Calculated properties

When LaGeBO5 stillwellite in P31, trigonal is calculated with r2SCAN, the heat capacity at constant volume (50 K) is 22.4 J/(mol K), the heat capacity at constant volume (100 K) is 56.8 J/(mol K), the heat capacity at constant volume (200 K) is 102.4 J/(mol K), the heat capacity at constant volume (298 K) is 132.8 J/(mol K), the heat capacity at constant volume (600 K) is 174.4 J/(mol K) and the heat capacity at constant volume (1000 K) is 189.6 J/(mol K).

When K2Se2 in P-62m, hexagonal is calculated with r2SCAN+rVV10, the heat capacity at constant volume (50 K) is 50.4 J/(mol K), the heat capacity at constant volume (100 K) is 79.2 J/(mol K), the heat capacity at constant volume (200 K) is 93.6 J/(mol K), the heat capacity at constant volume (298 K) is 96.8 J/(mol K), the heat capacity at constant volume (600 K) is 99.2 J/(mol K) and the heat capacity at constant volume (1000 K) is 99.6 J/(mol K).